We ran r²SCAN on Ac$_3$RuO$_8$ (space group #12) and found that its conventional cell volume is 722.4 Å³ and its number of atoms in the cell is 48. When hexagonal Ni$_2$Si is calculated with r²SCAN, the conventional cell volume (Z = 2) is 63.90 Å³ and the volume per atom is 10.65 Å³. When HfZrGeP (space group #160) is calculated with PET-OMat-S (machine-learned potential), the conventional cell volume (hexagonal axes) is 233.1 Å³ and the number of atoms in the cell is 12. When BiOI (space group #63) is calculated with r²SCAN+rVV10, the conventional cell volume is 311.4 Å³ and the number of atoms in the cell is 12.